Calculated properties

r2SCAN predicts that Sr2Pd3ZnAs4 in P-4m2, no. 115 has a convex hull distance ΔE_hull of 41 meV atom⁻¹, a cohesive energy of 3.68 eV per atom, a Fermi-level density of states of 0.27 per eV per atom, a band value of the electronic specific heat coefficient of 6.4 mJ/(mol K²) and a D_calc of 7.09 g/cc. PBEsol+DMFT gives VSSe in P3m1, no. 156 (cell parameters taken from HfSSe) an electronic specific heat coefficient Cel/T of 27.522 mJ/(mol K²). PBEsol+DMFT predicts that the (110) surface of Ru2CuAl3 in P4/mmm (8.6 Å film) has an electronic specific heat coefficient Cel/T of 6.630 mJ/(mol K²). PBEsol+DMFT predicts that Mn5B2Si in I4/mcm, no. 140 has an electronic specific heat coefficient Cel/T of 63.088 mJ/(mol K²). r2SCAN gives Mn2TiSe4 in Cm, no. 8 a heat capacity at constant volume (50 K) of 60.9 J/(mol K), a heat capacity at constant volume (100 K) of 123.2 J/(mol K), a heat capacity at constant volume (200 K) of 158.2 J/(mol K), a heat capacity at constant volume (298 K) of 167.3 J/(mol K), a heat capacity at constant volume (600 K) of 172.9 J/(mol K) and a heat capacity at constant volume (1000 K) of 173.6 J/(mol K). r2SCAN gives Zr73W27 metallic glass (remark: a learned potential made the glass) a DOS(EF) of 1 per eV per atom and a bare Sommerfeld coefficient of 3.0 ×10⁻⁴ k_B/K per atom. r2SCAN gives Nd2Fe15Al2 in R-3m a convex hull distance ΔE_hull of 102 meV atom⁻¹, a Fermi-level density of states of 0.79 per eV per atom, a band value of the electronic specific heat coefficient of 35.3 mJ/(mol K²), a D_calc of 7.16 g/cc and a net magnetisation without the 4f contribution of 37.11 μB per formula unit. PET-OMAD-S (machine-learned potential) gives cotunnite (lead(II) chloride) (PbCl2) a lowest zone-centre optic mode frequency (negative when imaginary) of 23.10 1/cm, a mean coefficient of linear thermal expansion at T = 300 K of 24.19 ppm/K, a thermodynamic Grüneisen parameter γth at 300 K of 1.167, a molar heat capacity at constant pressure and 300 K of 74.55 J/(mol K) and a S_298.15 of 136.08 J/(mol K). In the lab, it shows a linear thermal expansion coefficient of 31 10⁻⁶/K (293 to 393 K), a heat capacity of 77.1 J/(mol K) (C23, 298.15 K) and a standard entropy of 136 J/(mol K) (298.15 K). PBEsol+DMFT predicts that V2Cr2Al5 in Immm, no. 71 (under biaxial strain of +1% in the (001) plane) has an electronic specific heat coefficient Cel/T of 54.549 mJ/(mol K²). r2SCAN gives Ba6Au2P in Pnnm a convex hull distance ΔE_hull of 41 meV atom⁻¹, a cohesive energy of 3.18 eV per atom, a Fermi-level density of states of 0.82 per eV per atom, a band value of the electronic specific heat coefficient of 17.37 mJ/(mol K²), a D_calc of 4.70 g/cc and an E_form (SOC) of -0.681 eV per atom. PBEsol+DMFT gives Mo in Im-3m an electronic specific heat coefficient Cel/T of 1.518 mJ/(mol K²). In experiments on it, the Sommerfeld coefficient is 1.84 mJ/(mol K²). r2SCAN gives MgTi3N in Pm-3m, no. 221 a heat capacity at constant volume (50 K) of 12.5 J/(mol K), a heat capacity at constant volume (100 K) of 47.0 J/(mol K), a heat capacity at constant volume (200 K) of 87.5 J/(mol K), a heat capacity at constant volume (298 K) of 104.0 J/(mol K), a heat capacity at constant volume (600 K) of 118.5 J/(mol K) and a heat capacity at constant volume (1000 K) of 122.5 J/(mol K). r2SCAN predicts that BaF3 in Pmmn has a vibrational entropy S_vib at T = 50 K of 17.2 J/(mol K), a vibrational entropy S_vib at T = 100 K of 48.4 J/(mol K), a vibrational entropy S_vib at T = 200 K of 99.6 J/(mol K), a vibrational entropy S_vib at T = 298 K of 135.2 J/(mol K), a vibrational entropy S_vib at T = 600 K of 202.0 J/(mol K) and a vibrational entropy S_vib at T = 1000 K of 252.4 J/(mol K). PBEsol+DMFT predicts that RuPtP in F-43m, no. 216 (under biaxial strain of -0.5% in the (110) plane) has an electronic specific heat coefficient Cel/T of 2.550 mJ/(mol K²). PBEsol predicts that Ir3Si in I4/mcm, no. 140 has a lowest zone-centre optic mode frequency (negative when imaginary) of 57.92 1/cm, a mean coefficient of linear thermal expansion at T = 300 K of 6.618 ppm/K, a thermodynamic Grüneisen parameter γth at 300 K of 2.330, a molar heat capacity at constant pressure and 300 K of 94.80 J/(mol K) and a S_298.15 of 126.40 J/(mol K). harmonic phonons in HSE06 (with PBEsol+U's Born charges) predicts that NdVO3 in P2_1/m, no. 11 has a vibrational contribution to the entropy at T = 298 K at the HSE06 level of 98.5 J/(mol K), a heat capacity at 298 K in the harmonic approximation (HSE06) of 98.5 J/(mol K), an ω_upper/ω_lower of the lowest phonon gap (HSE06, 1 if none) of 1.11, a highest zone-centre mode wavenumber from HSE06 neglecting LO/TO splitting of 712 1/cm, a minimum phonon frequency ω_min from the HSE06 hybrid functional (negative if imaginary, otherwise 0) of 0 1/cm and a lowest zone-center optical phonon frequency (HSE06, imaginary shown as negative) of 93 1/cm. r2SCAN+rVV10 predicts that SbBO3 in P2_1/c, no. 14 has a heat capacity at constant volume (50 K) of 17.5 J/(mol K), a heat capacity at constant volume (100 K) of 39.0 J/(mol K), a heat capacity at constant volume (200 K) of 65.0 J/(mol K), a heat capacity at constant volume (298 K) of 81.5 J/(mol K), a heat capacity at constant volume (600 K) of 106.5 J/(mol K) and a heat capacity at constant volume (1000 K) of 117.0 J/(mol K). r2SCAN+rVV10 predicts that AgCuAl2Te4 in I-42m, no. 121 has a heat capacity at constant volume (50 K) of 80.8 J/(mol K), a heat capacity at constant volume (100 K) of 135.2 J/(mol K), a heat capacity at constant volume (200 K) of 176.0 J/(mol K), a heat capacity at constant volume (298 K) of 188.0 J/(mol K), a heat capacity at constant volume (600 K) of 196.8 J/(mol K) and a heat capacity at constant volume (1000 K) of 198.4 J/(mol K). PBEsol+DMFT at 600 K with a fixed double counting predicts that Ti2Zn2In in P4/m, no. 83 (double counting: fixed, bands: pbesol, kelvin: 600) has a DMFT magnetic-ion character of the band-edge states (lesser of the two edge values, 0 if there is no gap or a broad band defines it) of 0.00 % and an electronic heat capacity coefficient by DMFT of 8.85 mJ/(mol K²). r2SCAN+rVV10 predicts that amorphous Si64Al25P11 oxide (remark: a learned potential made the glass) has a vibrational entropy at 300 K of 1.72 k_B per atom and a vibrational zero-point energy of 102 meV atom⁻¹. PBEsol+DMFT gives Hf3MnIr2 in P4/mmm an electronic specific heat coefficient Cel/T of 5.868 mJ/(mol K²). r2SCAN+rVV10 predicts that Hf3Te2 in I4/mmm, no. 139 has a vibrational entropy S_vib at T = 50 K of 28.0 J/(mol K), a vibrational entropy S_vib at T = 100 K of 81.5 J/(mol K), a vibrational entropy S_vib at T = 200 K of 156.5 J/(mol K), a vibrational entropy S_vib at T = 298 K of 204.0 J/(mol K), a vibrational entropy S_vib at T = 600 K of 290.0 J/(mol K) and a vibrational entropy S_vib at T = 1000 K of 353.5 J/(mol K). r2SCAN predicts that V2MoGe6 in C222 has a convex hull distance ΔE_hull of 88 meV atom⁻¹, a cohesive energy of 4.36 eV per atom, a Fermi-level density of states of 0.28 per eV per atom, a band value of the electronic specific heat coefficient of 6.03 mJ/(mol K²) and a D_calc of 7.94 g/cc. r2SCAN predicts that V4SiC2 in Cmcm, no. 63 has a convex hull distance ΔE_hull of 54 meV atom⁻¹, a cohesive energy of 6.12 eV per atom, a Fermi-level density of states of 0.53 per eV per atom, a band value of the electronic specific heat coefficient of 8.75 mJ/(mol K²) and a D_calc of 5.59 g/cc. PET-OMAD-S (machine-learned potential) gives Ta3Cu in Pm-3n a lowest zone-centre optic mode frequency (negative when imaginary) of 73.44 1/cm, a mean coefficient of linear thermal expansion at T = 300 K of 7.921 ppm/K, a thermodynamic Grüneisen parameter γth at 300 K of 1.709, a molar heat capacity at constant pressure and 300 K of 98.00 J/(mol K) and a S_298.15 of 163.44 J/(mol K). r2SCAN+rVV10 predicts that thallium selenoiodide (Tl6SeI4) in P4/mnc, no. 128 has a heat capacity at constant volume (50 K) of 219 J/(mol K), a heat capacity at constant volume (100 K) of 257 J/(mol K), a heat capacity at constant volume (200 K) of 270 J/(mol K), a heat capacity at constant volume (298 K) of 273 J/(mol K), a heat capacity at constant volume (600 K) of 274 J/(mol K) and a heat capacity at constant volume (1000 K) of 274 J/(mol K). r2SCAN predicts that MgRh2Ge in Fm-3m, no. 225 has a convex hull distance ΔE_hull of 0.0 meV atom⁻¹, a cohesive energy of 4.76 eV per atom, a Fermi-level density of states of 0.27 per eV per atom, a band value of the electronic specific heat coefficient of 2.56 mJ/(mol K²) and a D_calc of 9.07 g/cc. r2SCAN predicts that barium nitridoborate (Ba3B2N4) in P2_12_12_1, no. 19 has a vibrational entropy S_vib at T = 50 K of 33.3 J/(mol K), a vibrational entropy S_vib at T = 100 K of 90.0 J/(mol K), a vibrational entropy S_vib at T = 200 K of 179.1 J/(mol K), a vibrational entropy S_vib at T = 298 K of 243.0 J/(mol K), a vibrational entropy S_vib at T = 600 K of 371.7 J/(mol K) and a vibrational entropy S_vib at T = 1000 K of 477.0 J/(mol K). r2SCAN gives AgMgF3 in Pnma, no. 62 a heat capacity at constant volume (50 K) of 28.0 J/(mol K), a heat capacity at constant volume (100 K) of 58.5 J/(mol K), a heat capacity at constant volume (200 K) of 93.5 J/(mol K), a heat capacity at constant volume (298 K) of 108.0 J/(mol K), a heat capacity at constant volume (600 K) of 120.0 J/(mol K) and a heat capacity at constant volume (1000 K) of 123.0 J/(mol K). PBEsol+DMFT predicts that HfCoGe2Si2 in R3m has an electronic specific heat coefficient Cel/T of 3.942 mJ/(mol K²). PBEsol+DMFT gives MnB4 in Pnnm (+1.5% uniaxial strain along [001], other dimensions held) an electronic specific heat coefficient Cel/T of 10.300 mJ/(mol K²). r2SCAN gives HfPd5Si in P4/mmm, no. 123 a convex hull distance ΔE_hull of 0.0 meV atom⁻¹, a cohesive energy of 5.32 eV per atom, a Fermi-level density of states of 0.20 per eV per atom, a band value of the electronic specific heat coefficient of 3.29 mJ/(mol K²), a D_calc of 11.28 g/cc and an E_form (SOC) of -0.817 eV per atom.